Simulation summary

tetragonal NbTaSe (P4/nmm); r²SCAN+rVV10; reflectance (450 nm) 40 %; reflectance (550 nm) 48 %; reflectance (633 nm) 52 %; reflectance (650 nm) 54 %
Mg6Pd5Sb (Immm); r²SCAN; reflectance (450 nm) 62 %; reflectance (550 nm) 66 %; reflectance (633 nm) 66 %; reflectance (650 nm) 67 %
tetragonal GaIr3Y2Si4 (P-4m2); r²SCAN; reflectance (450 nm) 40 %; reflectance (550 nm) 45 %; reflectance (633 nm) 54 %; reflectance (650 nm) 55 %
tetragonal ZnIr2Ti3 (P4/mmm); r²SCAN; reflectance (450 nm) 43 %; reflectance (550 nm) 49 %; reflectance (633 nm) 53 %; reflectance (650 nm) 53 %
monoclinic InIrBa (C2/m); r²SCAN; reflectance (450 nm) 42 %; reflectance (550 nm) 41 %; reflectance (633 nm) 45 %; reflectance (650 nm) 46 %
triclinic BiCdSb (P-1); r²SCAN+rVV10; reflectance (450 nm) 65 %; reflectance (550 nm) 66 %; reflectance (633 nm) 66 %; reflectance (650 nm) 66 %
monoclinic Sn4Rh2Ni (C2/m); r²SCAN; reflectance (450 nm) 49 %; reflectance (550 nm) 52 %; reflectance (633 nm) 56 %; reflectance (650 nm) 56 %
monoclinic AuAgPt (C2/m); r²SCAN; reflectance (450 nm) 57 %; reflectance (550 nm) 62 %; reflectance (633 nm) 63 %; reflectance (650 nm) 63 %
Ba2Sn4Bi5 (C2/m); r²SCAN+rVV10; reflectance (450 nm) 62 %; reflectance (550 nm) 64 %; reflectance (633 nm) 65 %; reflectance (650 nm) 65 %
tetragonal Sn8RhLa2 (P4/mmm); r²SCAN; reflectance (450 nm) 63 %; reflectance (550 nm) 67 %; reflectance (633 nm) 67 %; reflectance (650 nm) 67 %
cubic ZnRhNiZr (F-43m); r²SCAN; reflectance (450 nm) 49 %; reflectance (550 nm) 49 %; reflectance (633 nm) 38 %; reflectance (650 nm) 37 %
tetragonal Pd12Zr3Sc (P4/mmm); r²SCAN; reflectance (450 nm) 68 %; reflectance (550 nm) 64 %; reflectance (633 nm) 61 %; reflectance (650 nm) 60 %
orthorhombic Al4CuNiSr2 (Amm2); r²SCAN; reflectance (450 nm) 46 %; reflectance (550 nm) 43 %; reflectance (633 nm) 43 %; reflectance (650 nm) 44 %
orthorhombic Zn6PtIr (Fmmm); r²SCAN; reflectance (450 nm) 57 %; reflectance (550 nm) 61 %; reflectance (633 nm) 67 %; reflectance (650 nm) 68 %
cubic ZnNiCoSc (F-43m); r²SCAN; reflectance (450 nm) 51 %; reflectance (550 nm) 58 %; reflectance (633 nm) 60 %; reflectance (650 nm) 60 %
hexagonal SnCoU (P-62m); r²SCAN; reflectance (450 nm) 51 %; reflectance (550 nm) 56 %; reflectance (633 nm) 55 %; reflectance (650 nm) 55 %